DFT results

Calculations on Na2PtSe2 (Cmc21) (ε_[010] = +1.2%, uniaxial) with PBEsol yield a lowest Γ-point phonon frequency excluding acoustic modes (imaginary reported as negative) of 20.86 cm-1.

With r2SCAN, we obtain for MgPd2Sn (Fm-3m) a lowest Γ-point phonon frequency excluding acoustic modes (imaginary reported as negative) of 96.40 cm-1.

With MACE-MPA-0 (machine-learned potential), we obtain for InCu (P63/mmc) a lowest Γ-point phonon frequency excluding acoustic modes (imaginary reported as negative) of 91.14 cm-1.

Calculations on TmBi2Se4Br (P4/mmm) with PBEsol yield a lowest Γ-point phonon frequency excluding acoustic modes (imaginary reported as negative) of -44.05 cm-1.

Calculations on Ti2Ni3 (C2/m) with r2SCAN yield a lowest Γ-point phonon frequency excluding acoustic modes (imaginary reported as negative) of 155.5 cm-1.

Calculations on Nb3CN2 (P-62m) with PET-OMAD-S (machine-learned potential) yield a lowest Γ-point phonon frequency excluding acoustic modes (imaginary reported as negative) of 217.5 cm-1.

Calculations on Au3Cu (I4/mmm) (+2.4% biaxial strain in the (100) plane, other dimensions held) with r2SCAN yield a lowest Γ-point phonon frequency excluding acoustic modes (imaginary reported as negative) of 57.35 cm-1.

With PBEsol, we obtain for AgFeIr2 (Fm-3m) a lowest Γ-point phonon frequency excluding acoustic modes (imaginary reported as negative) of 121.3 cm-1.

Calculations on Au2CrO2 (P-3m1) (-1% biaxial strain in the (0001) plane) with r2SCAN yield a lowest Γ-point phonon frequency excluding acoustic modes (imaginary reported as negative) of 12.75 cm-1.

With r2SCAN+D3(BJ), we obtain for V2HfWS8 (Pmm2) (at the lattice parameters of V2TiWS8) a lowest Γ-point phonon frequency excluding acoustic modes (imaginary reported as negative) of 26.70 cm-1.

With r2SCAN, we obtain for PtAuAg2 (R3m) a lowest Γ-point phonon frequency excluding acoustic modes (imaginary reported as negative) of 39.70 cm-1.

With r2SCAN, we obtain for Au2HPS4 (P1) (biaxially strained by +2% in the (001) plane) a lowest Γ-point phonon frequency excluding acoustic modes (imaginary reported as negative) of 44.30 cm-1, a ⟨ε_∞⟩ of 4.644 and a direction-averaged n(0) of 2.155.

Calculations on Cu2AlBS4 (I-4) (+1.6% biaxial strain in the (001) plane, other dimensions held) with PBEsol yield a lowest Γ-point phonon frequency excluding acoustic modes (imaginary reported as negative) of 87.96 cm-1.

Calculations on Mo3IrRhAl3 (P3m1) with PET-OMAD-S (machine-learned potential) yield a lowest Γ-point phonon frequency excluding acoustic modes (imaginary reported as negative) of 98.42 cm-1.

With PET-OMAD-S (machine-learned potential), we obtain for YBS3 (C2/m) (biaxially strained by +2.25% in the (001) plane) a lowest Γ-point phonon frequency excluding acoustic modes (imaginary reported as negative) of 109.3 cm-1.

Calculations on Cu2InGaTe4 (I-4) with r2SCAN yield a lowest Γ-point phonon frequency excluding acoustic modes (imaginary reported as negative) of 41.98 cm-1.

Calculations on CaAl2Ga4 (I4/mmm) with PET-MAD-S 1.6 (machine-learned potential) yield a lowest Γ-point phonon frequency excluding acoustic modes (imaginary reported as negative) of 27.76 cm-1.

With SevenNet-0 (machine-learned potential), we obtain for NaCaLuF6 (P3) a lowest Γ-point phonon frequency excluding acoustic modes (imaginary reported as negative) of 72.36 cm-1.

Calculations on In3AlP4 (I-42m) with PBEsol yield a lowest Γ-point phonon frequency excluding acoustic modes (imaginary reported as negative) of 71.98 cm-1, a κ_l,avg (300 K) of 33.22 W/(m·K), a 300 K lattice thermal conductivity (LTC) transverse to the c axis of 34.40 W/(m·K), a lattice thermal conductivity κ_L along c at 300 K of 30.87 W/(m·K) and an average lattice thermal conductivity of the isotopically pure crystal at 300 K of 33.42 W/(m·K).

With r2SCAN, we obtain for Ba2CaPbTe4 (P2/m) a lowest Γ-point phonon frequency excluding acoustic modes (imaginary reported as negative) of 38.23 cm-1, a ⟨ε_∞⟩ of 7.066 and a direction-averaged n(0) of 2.658.

Calculations on LaRuC2 (P41) with PET-OMAD-S (machine-learned potential) yield a lowest Γ-point phonon frequency excluding acoustic modes (imaginary reported as negative) of 51.58 cm-1.

Calculations on InGa2P2Sb (Imm2) with HSE06 yield a lowest Γ-point phonon frequency excluding acoustic modes (imaginary reported as negative) of 53.83 cm-1.

Calculations on La4Sc (I4/m) with PET-MAD-S 1.6 (machine-learned potential) (remark: doubtful: it relaxed to a cell whose proportions differ from the given one's by over 8%) yield a lowest Γ-point phonon frequency excluding acoustic modes (imaginary reported as negative) of 31.65 cm-1.

Calculations on VGe2I6 (C2/m) with rVV10 yield a lowest Γ-point phonon frequency excluding acoustic modes (imaginary reported as negative) of 30.78 cm-1.